Calculated properties

mBEEF gives IrPt₃Ge₄ (Pm, #6) a density of states within about 0.4 eV of the Fermi level of 0.266 states/eV per atom.

HSE06 predicts that La2Zn3Al6 (P-62m) has a density of states within about 0.4 eV of the Fermi level of 0.244 states/eV per atom.

PBEsol gives Fe₃AlSiGe (P4/nmm, #129) a density of states within about 0.4 eV of the Fermi level of 0.693 states/eV per atom and an energy relative to the P4/mmm order of -1.030 meV/atom.

r2SCAN predicts that ScNi₆P₄ (P-6m2, #187) has a density of states within about 0.4 eV of the Fermi level of 0.496 states/eV per atom.

HSEsol predicts that Fe substituting for Rh in RhPdZnAl (P4mm) (1 in 8) has a density of states within about 0.4 eV of the Fermi level of 0.182 states/eV per atom.

LDA gives ordered In₀.₅Al₁.₅BAs₃ (P3m1, #156) (fixed InAl₃B₂P₆ cell) a density of states within about 0.4 eV of the Fermi level of 0.080 states/eV per atom.

r²SCAN+SOC gives Lu₂Br₅ (P2₁/m, #11) (uniaxial [010] strain of +1.5%) (remark: doubtful: the average over energy may be far from the value at the Fermi level itself, and can even change the other way) a density of states within about 0.4 eV of the Fermi level of 0.366 states/eV per atom.

r²SCAN+rVV10 predicts that MnCoNi₁₀ (C2/m, #12) has a density of states within about 0.4 eV of the Fermi level of 0.893 states/eV per atom, a spin polarisation near the Fermi level of -67.98 % and a largest spin moment on one atom of 3.569 μB.

r2SCAN predicts that a P_C center in TaMoCN (P-3m1, #164) (1 out of 8) has a density of states within about 0.4 eV of the Fermi level of 0.322 states/eV per atom.

HSE06 gives a neutral Ta vacancy (site 2 of 3) in Ta3WC3 (R3m) (28-atom cell) a density of states within about 0.4 eV of the Fermi level of 0.277 states/eV per atom.

r²SCAN-L predicts that ordered Mg₀.₅Cd₀.₅B₂ (Pmmm, #47) has a density of states within about 0.4 eV of the Fermi level of 0.203 states/eV per atom.

HSE03 predicts that Sr₇Bi₃O₂ (I4/mmm, #139) has a density of states within about 0.4 eV of the Fermi level of 0.359 states/eV per atom.

PBEsol predicts that TiPdTe₄ (P-3m1, #164) has a density of states within about 0.4 eV of the Fermi level of 0.616 states/eV per atom.

HSE03 predicts that CrIr₂Zn (P4/mmm, #123) has a density of states within about 0.4 eV of the Fermi level of 0.531 states/eV per atom.

BEEF-vdW gives a Bi_V center in VCo₃ (Pm-3m, #221) (1 out of 8) a density of states within about 0.4 eV of the Fermi level of 1.168 states/eV per atom.

HISS gives a neutral Sᵢ center in NbW₃S₇Se (Cm, #8) (24-site supercell) (remark: doubtful: the cells may differ in a second way, such as a distortion that only some of them made, so their differences needn't come from the stated change) a density of states within about 0.4 eV of the Fermi level of 0.166 states/eV per atom.

HSE06 gives Rb2KWS4 (I-42m) a density of states within about 0.4 eV of the Fermi level of 0.519 states/eV per atom and a highest zone-centre vibration of the computed cell of 438.7 cm⁻¹.

r2SCAN predicts that a Nb_Ag center in L12 Ag₃In (1 out of 24) has a density of states within about 0.4 eV of the Fermi level of 0.312 states/eV per atom.

PBEsol gives Sc3UCo6Ge2 (P3m1) (+1% biaxial strain in the (0001) plane) a density of states within about 0.4 eV of the Fermi level of 1.085 states/eV per atom, an energy relative to the unstrained cell of 2.430 meV/atom and a mean in-plane stress, positive in tension of 2.730 GPa.

WC gives a neutral Al_Ti center in Ti₂NbRu₆Al₃ (C2/m, #12) (24-site supercell) a density of states within about 0.4 eV of the Fermi level of 0.669 states/eV per atom.

BEEF-vdW predicts that La₄ZnAg₂Ga (R-3m, #166) (ordered, space group R-3m, 100% unlike pairs) has a density of states within about 0.4 eV of the Fermi level of 1.083 states/eV per atom.

LDA predicts that TiV₂Nb₂Cr₂ (C2/m, #12) has a density of states within about 0.4 eV of the Fermi level of 1.167 states/eV per atom.

PBEsol predicts that a neutral Se vacancy (site 1 of 3) in Y6BiSe5 (C2/m) (36-atom cell) has a density of states within about 0.4 eV of the Fermi level of 0.487 states/eV per atom.

PBEsol predicts that InGaAl2N3P (R3m) (2 + 2 superlattice) has a density of states within about 0.4 eV of the Fermi level of 0.114 states/eV per atom.